First-principles data

At the r2SCAN level, silver tantalum oxide (AgTa₃O₈) (Ibam, No. 72) (at a temperature of 600 K) shows a lattice thermal conductivity κL of 2.2 W/m·K, a phonon thermal conductivity of the isotopically pure crystal of 2.2 W/m·K, a phonon thermal conductivity for a grain size of 100 nm of 2.1 W/m·K, a lattice thermal diffusivity of 0.63 mm²/s, an isochoric volumetric heat capacity of 3.43 MJ/(m³ K) and a Cv-weighted anharmonic phonon linewidth as % of frequency of 7.2. At the HSE06 level, beryllium nickel aluminum oxide (Be₄Ni₃Al₅O₁₆) (P1, No. 1) (remark: the magnetic order is undecided) shows a net magnetization of 0.1 Bohr magnetons per atom. According to r²SCAN+rVV10, C₄₈H₂₀Cl₄ (P1̄, No. 2) has a m*_DOS (electrons) of 8.3 m_e, an effective density of states in the conduction band at room temperature of 6e+20 per cm³, an energy of the next conduction band above the lowest one of 0.00 eV, a hole effective mass mh* of 13 m_e, a hole DOS effective mass of 7.0 m_e and a valence band effective density of states Nv at room temperature of 4.6e+20 per cm³. At the r2SCAN level, barium aluminum germanide (Ba₂Al₂Ge₃) (C2/m, No. 12) shows a modulus of rigidity of 27.7 GPa, a tensile modulus of 69.1 GPa, a Poisson ratio of 0.25, a ρ of 4.69 g/cm^3, an incompressibility K of 45.4 GPa and an A^U of 0.43. According to r2SCAN, intermetallic Ca₃Au₅Zn₆ (Pmmn, No. 59) has a mean atomic volume of 19 A^3/atom. At the HISS level, Ca6SiGeO2 (P4/mmm) shows a mean atomic volume of 21 A^3/atom. At the HSE06 level, copper indium zirconium telluride (CuInZrTe₃) (Cmcm, No. 63) shows a calculated direct band gap of 0.11 eV and a calculated energy gap including spin-orbit interaction of 0.00 eV. According to r²SCAN shifted to the HSE06 gap + spin-orbit coupling, strontium zinc bismuth hydride (SrZnBiH) (P3m1, No. 156) has a calculated absorption onset energy minus bandgap of 0.00 eV, an E_onset (direct absorption, α = 10/μm) of 1.65 eV, a direct contribution to the absorption coefficient at 589 nm of 13 per μm and a photovoltaic efficiency limit of a 0.5 μm film from direct optical transitions of 16.6 %. According to r2SCAN, RbCmP₄O₁₂ (C2/c, No. 15) has an E above hull of 5 meV/atom, a cohesive energy per atom of 5.52 eV/atom, a ρ of 4.30 g/cm^3, a total moment μ_tot of 7 μB per formula unit and a SOC-corrected formation energy of -2.617 eV/atom. At the r²SCAN with HSE06 band edges level, a N dopant on an O site (NO) in X1-lanthanum oxyorthosilicate (reduced coordinates (0.29, 0.07, 0.37), position 4e) shows a photoluminescence linewidth at room temperature for recombination of a conduction-band electron with the defect in charge state 0 of 0.70 eV. At the r²SCAN+rVV10 level, barium lanthanum indium selenide (BaLaInSe₄) (P2₁/m, No. 11) shows a Bader partial charge averaged over Ba sites of 1.49 e, a Bader partial charge averaged over La sites of 1.87 e, a Bader partial charge averaged over In sites of 1.05 e and a Bader partial charge averaged over Se sites of -1.10 e. According to r2SCAN, intermetallic Ti₄ZnAl₅ (P4/m, No. 83) has a principal component of the electric field gradient at the titanium site of -2.95 ×10²¹ V/m², an electric field gradient asymmetry η at the titanium nucleus of 0.78, a magnitude of CQ(Ti) of 17.6 MHz, a highest zero-field quadrupole resonance frequency of the Ti nuclei of 3.52 MHz, a principal component of the electric field gradient at the zinc site of 3.11 ×10²¹ V/m² and an electric field gradient asymmetry η at the zinc nucleus of 0.00.